Crystal; Space group; Case; Theory; Remark; Result
MoOBr3; P4_2nm; -; r2SCAN+U+rVV10; -; "shear modulus 12 GPa; Young's modulus 30 GPa"
AcSF; P4/nmm; electron trapped by its own lattice distortion; DFT-r2SCAN; no self-trapped carrier was found; trapping energy 0.00 eV